First-principles data

Formula & Symmetry & Functional & Result \\
\hline
Sr2LaAgF8 & I4/mmm & MS0 & unit cell volume 390.8 Å³; number of atoms in the cell 24; volume per atom 16.28 Å³ \\
O3-NaO2Sc & - & CHGNet 0.3.0 (machine-learned potential) & cell volume V (hexagonal axes, Z = 3) 143.3 Å³; volume per atom 11.94 Å³ \\
CaCoGe2O6 & C2/c & r²SCAN+U & conventional cell volume (40 atoms) 478.8 Å³ \\
Nb3Ru & Immm & optB86b-vdW & unit cell volume 132.9 Å³; number of atoms in the cell 8 \\
MnTa5 & P4/mmm & SevenNet-l3i5 (machine-learned potential) & cell volume V (6 atoms) 102.5 Å³ \\
Li3MgPd18W2 & I4mm & SevenNet-0 (machine-learned potential) & conventional cell volume (48 atoms) 727.8 Å³ \\
Ba2CoSe6Zn & Fm-3m & SOGGA11 & conventional cell volume 963.4 Å³; number of atoms in the cell 40 \\
IrLa6Pt2Ru & R3 & r2SCAN & volume of the conventional unit cell (hexagonal axes, 30 atoms) 921.3 Å³ \\
INa2O8P & P3 & PBEsol & unit cell volume 344.2 Å³; number of atoms in the cell 12 \\
GeMg2Se3 & P-3m1 & RPBE & volume of the conventional unit cell 137.6 Å³; number of formula units Z 1 \\
Cu6NbPd12 & R-3 & r2SCAN & volume of the unit cell (hexagonal axes, 57 atoms) 800.9 Å³ \\
Al3As2InN2 & Cm & LDA & unit cell volume 269.2 Å³; number of formula units Z 2 \\